First-principles data

Within r²SCAN+rVV10, rhombohedral Ba3TbInS6 in R-3c, no. 167 is found to have a nearest-neighbour bond length d(In–S) of 2.63 Å, a nearest-neighbour bond length d(Tb–S) of 2.77 Å and a nearest-neighbour bond length d(Ba–S) of 3.16 Å. monoclinic Pd5Te2 in C2/c, no. 15 was studied in r²SCAN, where its nearest-neighbour bond length d(Pd–Te) equals 2.61 Å. YbReN3 in C2/c was studied in r²SCAN, where its nearest-neighbour bond length d(Re–N) equals 1.75 Å and its nearest-neighbour bond length d(Yb–N) equals 2.27 Å. triclinic C9H18Cu2N7 in P-1, no. 2 was studied in r²SCAN+rVV10, where its nearest-neighbour bond length d(N–H) equals 1.02 Å, its nearest-neighbour bond length d(C–H) equals 1.09 Å, its nearest-neighbour bond length d(C–N) equals 1.17 Å, its nearest-neighbour bond length d(Cu–C) equals 1.89 Å and its nearest-neighbour bond length d(Cu–N) equals 2.03 Å. trigonal Cs3SrZn2F9 in P-3m1, no. 164 was studied in r²SCAN, where its nearest-neighbour bond length d(Zn–F) equals 2.04 Å, its nearest-neighbour bond length d(Sr–F) equals 2.40 Å and its nearest-neighbour bond length d(Cs–F) equals 3.05 Å. Within r²SCAN+U, cubic Sr2CoZrO6 in Fm-3m, no. 225 is found to have a nearest-neighbour bond length d(Co–O) of 1.87 Å, a nearest-neighbour bond length d(Zr–O) of 2.06 Å and a nearest-neighbour bond length d(Sr–O) of 2.78 Å. Within r²SCAN, Na2Li2ZrO4 in C2/m is found to have a nearest-neighbour bond length d(Li–O) of 1.92 Å, a nearest-neighbour bond length d(Zr–O) of 2.08 Å and a nearest-neighbour bond length d(Na–O) of 2.34 Å. Within r²SCAN, tetragonal Hf2NiRu in P4/mmm, no. 123 is found to have a nearest-neighbour bond length d(Hf–Ni) of 2.76 Å and a nearest-neighbour bond length d(Hf–Ru) of 2.79 Å. monoclinic AgSn2SbTe4 in P2/m, no. 10 was studied in r²SCAN+rVV10, where its nearest-neighbour bond length d(Ag–Te) equals 2.99 Å, its nearest-neighbour bond length d(Sb–Te) equals 3.06 Å and its nearest-neighbour bond length d(Sn–Te) equals 3.09 Å. orthorhombic Cs2CuCl4 in Pnma, no. 62 was studied in r²SCAN+U+rVV10, where its nearest-neighbour bond length d(Cu–Cl) equals 2.22 Å and its nearest-neighbour bond length d(Cs–Cl) equals 3.43 Å. Within r²SCAN, orthorhombic Na2BeCl4 in Pnma, no. 62 is found to have a nearest-neighbour bond length d(Be–Cl) of 2.02 Å and a nearest-neighbour bond length d(Na–Cl) of 2.73 Å. orthorhombic MoP2O8 in P21212, no. 18 was studied in r²SCAN+rVV10, where its nearest-neighbour bond length d(P–O) equals 1.48 Å and its nearest-neighbour bond length d(Mo–O) equals 1.68 Å. orthorhombic Sr3Zn4Si4 in Immm, no. 71 was studied in r²SCAN, where its Si–Si nearest-neighbor distance equals 2.40 Å, its nearest-neighbour bond length d(Zn–Si) equals 2.43 Å, its nearest-neighbour bond length d(Sr–Zn) equals 3.26 Å and its nearest-neighbour bond length d(Sr–Si) equals 3.28 Å. Within r²SCAN+rVV10, rhombohedral Sr2PtZn in R3m, no. 160 is found to have a nearest-neighbour bond length d(Pt–Zn) of 2.54 Å, a nearest-neighbour bond length d(Sr–Pt) of 3.22 Å and a nearest-neighbour bond length d(Sr–Zn) of 3.22 Å. Within r²SCAN, orthorhombic LaCo5Ga7 in Imm2, no. 44 is found to have a Co–Co nearest-neighbor distance of 2.45 Å, a nearest-neighbour bond length d(Co–Ga) of 2.49 Å, a Ga–Ga nearest-neighbor distance of 2.62 Å and a nearest-neighbour bond length d(La–Ga) of 2.98 Å. YAu8Ga2 in C2/m was studied in r²SCAN, where its nearest-neighbour bond length d(Au–Ga) equals 2.66 Å and its nearest-neighbour bond length d(Y–Au) equals 3.08 Å.